Calculated properties

1. YCuOTe (P4/nmm): LDA+U volume of the conventional unit cell (Z = 2) 140.2 Å³
2. CrTeBr (Pmmn): r2SCAN+rVV10 cell volume V (Z = 2) 158.4 Å³, volume per atom 26.40 Å³
3. CoTe (I4/m): DFT (r2SCAN) volume of the unit cell (Z = 8) 306.8 Å³
4. Ti2RuAl3 (P3m1): vdW-DF-C09 unit-cell volume 95.11 Å³, number of atoms in the cell 6
5. Ba2P (P-3m1): r2SCAN+rVV10 unit-cell volume (3 atoms) 150.4 Å³
6. MgZnSi4O10 (Amm2): SevenNet-0 (machine-learned potential) unit-cell volume 313.3 Å³, number of formula units Z 2, volume per atom 9.790 Å³
7. Ag3CuRu2 (Amm2): DFT (PBEsol) unit cell volume 177.1 Å³, number of formula units Z 2
8. KLu2NbO6 (P21/c): DFT (PBEsol) unit-cell volume (20 atoms) 273.6 Å³
9. CsPbI3 (I4/mcm): hybrid DFT (HSE06) unit cell volume 995.5 Å³, number of formula units Z 4
10. Na3IF2 (P-3m1): DFT (PBEsol) unit cell volume (6 atoms) 111.3 Å³
11. CuAu3In8 (P422): DFT (r2SCAN) conventional cell volume (12 atoms) 258.2 Å³
12. K4OsO4 (C2/m): DFT (r2SCAN) volume of the unit cell 342.0 Å³, number of atoms in the cell 18
13. Ti3NbO8 (P-4m2): MACE-MPA-0 (machine-learned potential) unit cell volume (Z = 1) 126.6 Å³
14. CrNbF6 (P4/mmm): PET-OMat-S (machine-learned potential) (remark: doubtful: it relaxed to a cell whose proportions differ from the given one's by over 8%) unit cell volume (8 atoms) 147.4 Å³
15. CoCuIn2 (Imm2): MACE-MPA-0 (machine-learned potential) unit cell volume (8 atoms) 141.7 Å³
16. EuAl (Pmmn): DFT (r2SCAN) cell volume V (Z = 10) 538.8 Å³